At the G0W0@r2SCAN level, SrCaLaBiO6 (space group #7) shows a calculated minimum direct gap minus fundamental gap from G0W0, excluding exciton binding of 0.23 eV.